Cd5SSeTe3 (R3m), R3m order with 29% unlike pairs by Stillinger-Weber (force field) → relative energy taking the R3m atomic ordering with 14% unlike-species pairs as zero 0.041 meV per atom